First-principles data

1. NaZn(CO₃)(OH) in Pc, no. 7: r2SCAN meta-GGA (remark: signs depend on the cell's orientation) frequency-doubling coefficient d32 -1.81 pm/V, frequency-doubling coefficient d33 1.39 pm/V, frequency-doubling coefficient d13 -0.55 pm/V, frequency-doubling coefficient d11 -0.32 pm/V, frequency-doubling coefficient d12 -0.06 pm/V, frequency-doubling coefficient d31 0.01 pm/V
2. LiB₆C in Amm2, no. 38: r2SCAN meta-GGA (remark: signs depend on the cell's orientation) frequency-doubling coefficient d32 1.68 pm/V, frequency-doubling coefficient d31 1.11 pm/V, frequency-doubling coefficient d33 -0.31 pm/V
3. Hf2ZrNi4Sb4 in I-42m: r2SCAN meta-GGA (remark: signs depend on the cell's orientation) frequency-doubling coefficient d14 -121 pm/V
4. Na3B3O4(OH)4 in Cc: r2SCAN meta-GGA (remark: signs depend on the cell's orientation) frequency-doubling coefficient d11 0.41 pm/V, frequency-doubling coefficient d32 0.29 pm/V, frequency-doubling coefficient d33 -0.26 pm/V, frequency-doubling coefficient d31 0.21 pm/V, frequency-doubling coefficient d13 0.18 pm/V, frequency-doubling coefficient d12 0.04 pm/V
5. GaAsO4 in C2221: r2SCAN meta-GGA (remark: signs depend on the cell's orientation) frequency-doubling coefficient d14 -0.30 pm/V
6. barium aluminum selenide (BaAl₄Se₇) in Pc, no. 7: r2SCAN meta-GGA (remark: signs depend on the cell's orientation) frequency-doubling coefficient d33 11.1 pm/V, frequency-doubling coefficient d32 -6.23 pm/V, frequency-doubling coefficient d31 -5.94 pm/V, frequency-doubling coefficient d11 -5.22 pm/V, frequency-doubling coefficient d13 3.64 pm/V, frequency-doubling coefficient d12 0.83 pm/V
7. gallium aluminum oxide (GaAlO₃) in Pna2₁, no. 33: r2SCAN meta-GGA (remark: signs depend on the cell's orientation) frequency-doubling coefficient d33 0.57 pm/V, frequency-doubling coefficient d32 -0.23 pm/V, frequency-doubling coefficient d31 0.15 pm/V
8. Ag₃PS₄ (silver tetrathiophosphate) in P-43n, no. 218: r2SCAN meta-GGA (remark: signs depend on the cell's orientation) frequency-doubling coefficient d14 15.9 pm/V
9. CaHfSi₂O₇ in C2, no. 5: r2SCAN meta-GGA (remark: signs depend on the cell's orientation) frequency-doubling coefficient d22 -0.93 pm/V, frequency-doubling coefficient d14 -0.84 pm/V, frequency-doubling coefficient d23 0.57 pm/V, frequency-doubling coefficient d16 0.08 pm/V
10. Ba₂InAsS₅ in Cmc2₁, no. 36: r2SCAN meta-GGA (remark: signs depend on the cell's orientation) frequency-doubling coefficient d31 8.08 pm/V, frequency-doubling coefficient d32 3.65 pm/V, frequency-doubling coefficient d33 3.22 pm/V
11. MgSnN₂ (magnesium tin nitride) in I-42d, no. 122: r2SCAN meta-GGA (remark: signs depend on the cell's orientation) frequency-doubling coefficient d14 6.04 pm/V
12. ZnIn₂Te₂Se₂ in P1, no. 1: r2SCAN meta-GGA (remark: signs depend on the cell's orientation) frequency-doubling coefficient d32 -4.13 pm/V, frequency-doubling coefficient d22 4.06 pm/V, frequency-doubling coefficient d13 -1.52 pm/V, frequency-doubling coefficient d31 0.29 pm/V
13. Ba₃SrSi₈O₈N₈ in P1, no. 1: r2SCAN meta-GGA (remark: signs depend on the cell's orientation) frequency-doubling coefficient d13 0.80 pm/V, frequency-doubling coefficient d12 0.77 pm/V, frequency-doubling coefficient d11 -0.74 pm/V, frequency-doubling coefficient d32 0.12 pm/V, frequency-doubling coefficient d16 0.10 pm/V, frequency-doubling coefficient d33 -0.10 pm/V
14. MgHgCd2Se4 in I-42m: r2SCAN meta-GGA (remark: signs depend on the cell's orientation) frequency-doubling coefficient d14 38.3 pm/V
15. barium lanthanum tantalum oxide (Ba₃LaTa₃O₁₂) in R3m, no. 160: r2SCAN meta-GGA (remark: signs depend on the cell's orientation) frequency-doubling coefficient d22 -2.39 pm/V, frequency-doubling coefficient d33 0.50 pm/V, frequency-doubling coefficient d31 -0.19 pm/V
16. CaAlSiN₃ (CASN) in P2₁, no. 4: r2SCAN meta-GGA (remark: signs depend on the cell's orientation) frequency-doubling coefficient d22 -2.02 pm/V, frequency-doubling coefficient d23 1.18 pm/V, frequency-doubling coefficient d16 1.07 pm/V, frequency-doubling coefficient d14 -0.48 pm/V
17. Zr₂ON₂ in P1, no. 1: r2SCAN meta-GGA (remark: signs depend on the cell's orientation) frequency-doubling coefficient d11 -15.4 pm/V, frequency-doubling coefficient d22 -14.0 pm/V, frequency-doubling coefficient d23 11.6 pm/V, frequency-doubling coefficient d13 8.55 pm/V, frequency-doubling coefficient d12 7.55 pm/V, frequency-doubling coefficient d33 1.43 pm/V
18. mercury beryllium telluride (HgBeTe₂) in I-42d, no. 122: r2SCAN meta-GGA (remark: signs depend on the cell's orientation) frequency-doubling coefficient d14 94.3 pm/V
19. zirconium ruthenium antimonide (Zr₂Ru₃Sb₂) in R3m, no. 160: r2SCAN meta-GGA (remark: signs depend on the cell's orientation) frequency-doubling coefficient d22 120 pm/V, frequency-doubling coefficient d33 80.0 pm/V, frequency-doubling coefficient d31 9.63 pm/V
20. strontium calcium chromium oxide (SrCaCr₂O₈) in I-4m2, no. 119: r2SCAN meta-GGA (remark: signs depend on the cell's orientation) frequency-doubling coefficient d31 -0.49 pm/V
21. magnesium indium gallium telluride (MgInGaTe₄) in I-4, no. 82: r2SCAN meta-GGA (remark: signs depend on the cell's orientation) frequency-doubling coefficient d14 72.6 pm/V, frequency-doubling coefficient d31 -21.4 pm/V
22. BaAg₂SiSe₃S in P1, no. 1: r2SCAN meta-GGA (remark: signs depend on the cell's orientation) frequency-doubling coefficient d33 1.05 pm/V, frequency-doubling coefficient d16 -0.99 pm/V, frequency-doubling coefficient d32 0.74 pm/V, frequency-doubling coefficient d14 -0.03 pm/V
23. AsTeS₂ in P1, no. 1: r2SCAN meta-GGA (remark: signs depend on the cell's orientation) frequency-doubling coefficient d14 -9.07 pm/V, frequency-doubling coefficient d12 -6.75 pm/V, frequency-doubling coefficient d16 -2.95 pm/V, frequency-doubling coefficient d31 1.16 pm/V
24. Ga₃O₃(PO₄) in R3m, no. 160: r2SCAN meta-GGA (remark: signs depend on the cell's orientation) frequency-doubling coefficient d33 0.28 pm/V, frequency-doubling coefficient d31 -0.25 pm/V, frequency-doubling coefficient d22 -0.14 pm/V